Crystal; Symmetry; Case; Theory; Remark; Result
orthorhombic La4BiNS2; Cmcm; -; r2SCAN+rVV10; -; "L* value 60; CIELAB red-green coordinate a* -2; b* value -5; C* 5"
rhombohedral Tl4Y3ScS8; R-3m; -; r2SCAN+rVV10; -; ΔE_f -1.70 eV atom⁻¹
La3Pd2Ga9; Immm; -; r2SCAN; -; "Im ε_inter at ħω = 3 eV 15; Im ε_inter at ħω = 5 eV 9.0"
Zr3CoSi3; C2/m; -; r2SCAN; -; "Zr 4d partial density of states at the Fermi level per eV per Zr atom 0.53; Co 3d partial density of states at the Fermi level per eV per Co atom 0.56; Si 3p partial density of states at the Fermi level per eV per Si atom 0.082"
tetragonal ordered Rb0.5Na0.5MgP; P4mm; -; MS1; -; atomic volume 25.4 Å³ per atom
orthorhombic MgPt4; Imma; -; r2SCAN; -; density of states at the Fermi level 0.62 per eV per atom
monoclinic AgPdO(AsO4); C2/c; -; r2SCAN; -; "plasma frequency 0.34 eV; root mean square (RMS) electron velocity on the Fermi surface 0.84 ×10⁵ m/s; ρλ 399 ×10⁻¹⁶ Ω m²; ħω_p,min 0.25 eV; largest intraband plasma frequency 0.42 eV; ρλ along the most favorable axis 258 ×10⁻¹⁶ Ω m²"
orthorhombic BaMg2O3; Immm; -; r2SCAN; -; static dielectric constant ε_0 15.2
monoclinic ordered ScPdGa0.5Al1.5; Cm; -; r2SCAN; -; "minimum palladium–aluminum bond distance d_min 2.50 Å; minimum palladium–gallium bond distance d_min 2.56 Å; minimum scandium–palladium bond distance d_min 2.74 Å"
AgSbF6 (100)/SnO2 (100); -; -; r2SCAN+rVV10 with HSE06 band edges; -; "hole barrier from the film into the substrate 1.27 eV; electron barrier from the substrate into the film 1.75 eV"
TeSe3O; P1; N on O's site, site 1a at 0.33 0.8 0.02; r2SCAN+rVV10 with HSE06 band edges; further charges may be stable; "unpaired-spin count for q = 0 1; unpaired-spin count for q = -1 0.00"
tetragonal MgCo4NiSi2; P4/mmm; double counting: fixed, bands: pbesol, kelvin: 600; PBEsol+DMFT at 600 K with a fixed double counting; -; relative DMFT spectral weight of the magnetic ions at the poorer gap edge (taken as 0 for no gap or a gap set by a wide band) 0.00 %